When Ti$_{3}$Fe$_{2}$Ni [P4/mmm] is calculated with r2SCAN meta-GGA, the volume of the unit cell (6 atoms) is 77.36 Å³.
When Mg$_{3}$InN$_{3}$ [P4/mmm] is calculated with SevenNet-0 (machine-learned potential), the conventional cell volume is 89.61 Å³ and the number of atoms in the cell is 7.
We ran DFT-LDA on Sn$_{2}$GeTe$_{3}$ [P$\bar{3}$m1] and found that its unit cell volume (Z = 1) is 170.0 Å³ and its volume per atom is 28.33 Å³.
We ran r²SCAN+D4 on Ga$_{3}$AlP$_{4}$ [I$\bar{4}$2m] and found that its volume of the conventional unit cell is 321.8 Å³ and its number of atoms in the cell is 16.
We ran DFT (PBE) on sulvanite-type copper niobium selenide and found that its conventional cell volume is 187.8 Å³, its number of atoms in the cell is 8 and its volume per atom is 23.47 Å³.
We ran BEEF-vdW on rutile-type ferrous fluoride and found that its unit cell volume (Z = 2) is 77.64 Å³.
When Cd2CoC10N4O8H14Cl4 [P-1] is calculated with HSE06 hybrid DFT, the volume of the conventional unit cell (Z = 1) is 553.5 Å³.
We ran DFT-LDA on Mg6Sb2N [Fm-3m] and found that its unit cell volume (Z = 4) is 682.8 Å³.
When MgH$_{3}$SCl$_{3}$ [Pm] is calculated with r2SCAN meta-GGA, the unit cell volume (Z = 1) is 129.6 Å³.
We ran HSE06 hybrid DFT on SbGa$_{3}$NAs$_{3}$ [Pm] and found that its conventional cell volume (Z = 1) is 168.1 Å³ and its volume per atom is 21.01 Å³.
When Mn$_{6}$CuSb$_{6}$ [P$\bar{6}$2m] is calculated with r2SCAN meta-GGA, the unit cell volume (Z = 1) is 269.5 Å³.
When Ag$_{2}$C$_{2}$N$_{2}$TeS [Pmn2$_{1}$] is calculated with DFT (PBEsol), the unit cell volume is 363.6 Å³, the number of formula units Z is 2 and the volume per atom is 22.73 Å³.
We ran PET-OMAD-S+D3(BJ) (machine-learned potential) on C$_{2}$HgN$_{2}$S$_{2}$ [C2/m] and found that its unit-cell volume (Z = 2) is 254.5 Å³.
We ran B3LYP on marcasite-type ruthenium diarsenide and found that its volume of the unit cell is 104.8 Å³ and its number of formula units Z is 2.
We ran r²SCAN+U+rVV10 on Cr$_{3}$MoO$_{6}$ [R3] and found that its cell volume (hexagonal axes) is 305.7 Å³, its number of formula units Z is 3 and its volume per atom is 10.19 Å³.
When CdHgZn$_{4}$Se$_{6}$ [P3m1] is calculated with Stillinger-Weber (force field), the unit-cell volume (Z = 1) is 292.4 Å³.